{"formula": "Rb2IrCl4F2", "sg": "C2/m, No. 12", "xc": "HSE06", "calculated smallest direct gap [eV]": 1.79}
{"formula": "Rb3TaBr2F6", "sg": "C2/m", "xc": "r2SCAN", "formation energy relative to the convex hull [meV/atom]": 63, "cohesive energy per atom [eV atom⁻¹]": 4.46, "theoretical density [g/cm³]": 3.41, "E_form (SOC) [eV atom⁻¹]": -2.947}
{"formula": "FeAu2InO6", "sg": "C2/c, No. 15", "xc": "r2SCAN+U", "V/N [Å^3/atom]": 12}
{"formula": "TiV3In2B2", "sg": "P3m1, No. 156", "xc": "SevenNet-0 (machine-learned potential)", "shear modulus (VRH average) [GPa]": 45.26, "E_VRH [GPa]": 120.2, "elastic tensor component C11 [GPa]": 169.8, "elastic tensor component C12 [GPa]": 83.19, "elastic tensor component C13 [GPa]": 88.63, "elastic tensor component C33 [GPa]": 191.1}
{"formula": "Sc2TiN3", "sg": "P-3m1, No. 164", "xc": "r2SCAN", "shear modulus of elasticity [GPa]": 187, "Young's modulus [GPa]": 444}
{"formula": "Hf6Zn5Ga", "sg": "Immm, No. 71", "xc": "r2SCAN", "Hf 5d orbital occupancy per atom": 3.5, "band center ε_5d − EF of occupied Hf states [eV]": -2.32, "Zn 3d orbital occupancy per atom": 9.9, "band center ε_3d − EF of occupied Zn states [eV]": -7.76, "Ga 4s orbital occupancy per atom": 1.1, "band center ε_4s − EF of occupied Ga states [eV]": -7.43}
{"formula": "ScPtP", "sg": "Pnma, No. 62", "xc": "r2SCAN+SOC", "remark": "The undoped crystal's own electrons and holes change the coefficient by 10 μV/K or more up to 10²⁰ per cm³ at 300 K, up to 10²¹ at 600 K and up to 10²¹ at 900 K, and the second set's often at heavier doping and lower temperature too. Those values, of which some even have their sign reversed, hang on the overlap, and on giving electrons and holes the same relaxation time. r2SCAN can close a real gap. HSE06 gives these bands no gap", "intrinsic c-axis thermopower at room temperature [μV/K]": 4, "intrinsic c-axis thermopower at 600 K [μV/K]": 4, "intrinsic c-axis thermopower at 900 K [μV/K]": -2}
{"formula": "Bi2Se2S", "sg": "R3m, No. 160", "xc": "r2SCAN+rVV10 shifted to the HSE06 gap", "ordinary refractive index at 589 nm": 5.51, "refractive index for 589 nm light polarised parallel to the c-axis": 4.93}
{"formula": "Mn3GeO6", "sg": "R3, No. 146", "xc": "r2SCAN+U", "first-order pressure coefficient of the electronic gap [meV/GPa]": -7.3, "calculated change in band gap per unit volumetric strain [eV]": 1.32, "calculated aV (lowest direct gap) [eV]": 1.47, "logarithmic derivative of the magnetic moment with respect to volume": 0.23, "inverse volume compressibility [GPa]": 179}
{"formula": "ZnThN2", "sg": "R-3m, No. 166", "xc": "r2SCAN", "formation energy relative to the convex hull [meV/atom]": 0.0, "cohesive energy per atom [eV atom⁻¹]": 5.37, "theoretical density [g/cm³]": 7.41, "E_form (SOC) [eV atom⁻¹]": -1.126}
{"formula": "Rb2AlF6", "sg": "P-3m1", "case": "on the lattice of K2AlF6", "xc": "r2SCAN", "frequency of the lowest Γ-point optical mode (negative values denote imaginary frequencies) [1/cm]": 61.76}
{"formula": "Li2CrP2O7", "sg": "P21", "xc": "r2SCAN+U", "Cr 3d orbital occupancy per atom": 4.4, "occupied Cr 3d band center relative to the valence band maximum [eV]": -1.45, "P 3p orbital occupancy per atom": 1.0, "occupied P 3p band center relative to the valence band maximum [eV]": -7.34, "O 2p orbital occupancy per atom": 4.9, "occupied O 2p band center relative to the valence band maximum [eV]": -5.21}
{"formula": "Mg4AlNbO8", "sg": "F-43m, No. 216", "xc": "HSE06+BSE", "EB of the lowest-lying direct exciton [eV]": 0.995, "refractive index at 589 nm including excitonic effects": 1.902}
{"formula": "HfCo6Ga5", "sg": "Cmmm, No. 65", "xc": "r2SCAN", "average QTAIM charge of Hf [e]": 1.46, "average QTAIM charge of Co [e]": -0.42, "average QTAIM charge of Ga [e]": 0.22}
{"formula": "YSc3O6", "sg": "P21/m, No. 11", "case": "vacant yttrium site (Va_Y), in the growth that favours it most", "xc": "r2SCAN with HSE06 band edges", "remark": "further charges may be stable", "ΔHf (EF = E_VBM + Eg/2) [eV]": 1.05}
{"formula": "LaAgCu2F8", "sg": "I-4, No. 82", "xc": "r2SCAN", "V/N [Å^3/atom]": 14}
{"formula": "PdP2O6", "sg": "Pmna, No. 53", "case": "(010) facet, terminated by half a layer of Pd, with 2 O beneath, from the bulk band edges", "xc": "r2SCAN", "VBM depth below vacuum [eV]": 7.3}
{"formula": "TiV2Se4", "sg": "Fdd2, No. 43", "xc": "r2SCAN+SOC", "magnetocrystalline anisotropy energy per unit volume [MJ/m³]": 0.069, "magnetic anisotropy ΔE [meV per magnetic atom]": 0.030}
{"formula": "TlAcI", "sg": "R-3m", "case": "at 600 K", "xc": "r2SCAN+rVV10", "a-axis lattice thermal conductivity [W/(m K)]": 1.3, "lattice thermal conductivity along the b axis [W/(m K)]": 1.3, "LTC along the c-axis [W/(m K)]": 0.31}
{"formula": "K2P3", "sg": "Fddd, No. 70", "case": "P 2p3/2 core level", "xc": "HSE06", "core-level-to-VBM binding energy difference [eV]": 128.95}
{"formula": "SrLaPt", "sg": "Pmmn, No. 59", "xc": "r2SCAN+rVV10", "width of the hyperbolic region [eV]": 0.00, "average interband ε₂ between 800 and 2500 nm": 30}
{"formula": "TbTiSi", "sg": "P4/nmm, No. 129", "xc": "r2SCAN", "net magnetic moment excluding 4f moments [μB per formula unit]": 0.21, "non-4f contribution to the magnetisation [T]": 0.039, "P(EF) in % without 4f magnetic moments": 19}
{"formula": "La2TiS5", "sg": "Pnma, No. 62", "case": "at 600 K", "xc": "r2SCAN", "a-axis lattice thermal conductivity [W/(m K)]": 0.99, "lattice thermal conductivity along the b axis [W/(m K)]": 1.6, "LTC along the c-axis [W/(m K)]": 1.0}
{"formula": "BaYMn4P4", "sg": "P4/mmm, No. 123", "case": "at 4.5 GPa", "xc": "HSE06", "remark": "doubtful: the cell isn't fully relaxed", "calculated bandgap [eV]": 0.0}
{"formula": "brannerite-type zinc metavanadate", "case": "native oxygen interstitial (O_i)", "xc": "r2SCAN with HSE06 band edges", "E_ZPL (electron capture, initial charge +1) [eV]": 2.44, "relaxation energy for electron capture in charge state +1 [eV]": 1.12, "mean phonon energy Eph for capture of an electron by the +1 charge state [meV]": 81, "lower-bound Huang-Rhys factor for capture of an electron by the defect with charge +1": 13.8, "classical energy barrier to non-radiative electron capture by the defect in charge state +1 [eV]": 0.39, "emission peak energy for radiative electron capture in charge state +1 [eV]": 1.32}
{"formula": "CaTiPb2O6", "sg": "F-43m, No. 216", "case": "on the lattice of SrTiPb2O6", "xc": "PBEsol", "electron effective mass m* [m0]": 0.36}
{"formula": "NaEuAsS4", "sg": "Ama2, No. 40", "xc": "r2SCAN", "root mean square displacement (RMSD) of As along the crystallographic a axis at 298 K [Å]": 0.103, "b-axis RMS displacement of As at 298 K [Å]": 0.101, "As c-axis RMS displacement at 298 K [Å]": 0.098, "root mean square displacement (RMSD) of S along the crystallographic a axis at 298 K [Å]": 0.131, "b-axis RMS displacement of S at 298 K [Å]": 0.125, "S c-axis RMS displacement at 298 K [Å]": 0.134}
{"formula": "Zn2ICl3", "sg": "Pmm2, No. 25", "xc": "r2SCAN+rVV10", "in-plane electron mass [m0]": 0.36, "n-type DOS effective mass [m0]": 0.36, "conduction-band effective DOS at room temperature [cm^-3]": 5.4e+18, "energy of the next conduction band above the lowest one [eV]": 1.24, "hole eff. mass [m0]": 0.78, "in-plane hole effective mass [m0]": 0.52}
{"formula": "POCl3", "sg": "Pmn21, No. 31", "xc": "MACE-MPA-0+D3(BJ) (machine-learned potential)", "remark": "doubtful: it relaxed to a cell whose proportions differ from the given one's by over 8%", "V/N [Å^3/atom]": 28}
{"formula": "CaBi2PdO6", "sg": "R3, No. 146", "xc": "r2SCAN", "peak center of the strongest Raman line [1/cm]": 66, "area percentage of the strongest Raman peak": 31, "scattering efficiency of the strongest Raman line [×10⁻⁹ per cm per sr]": 3200, "Raman scattering efficiency dS/dΩ summed over all modes [×10⁻⁹ per cm per sr]": 10000, "average electronic permittivity εel": 6.76}
{"formula": "Ba2Zn3", "sg": "Immm, No. 71", "xc": "r2SCAN+D4", "DOS within ~0.2 eV of EF [states/eV per atom]": 0.614}
{"formula": "HgCdSSe", "sg": "R3m, No. 160", "xc": "PBEsol", "compression modulus [GPa]": 56}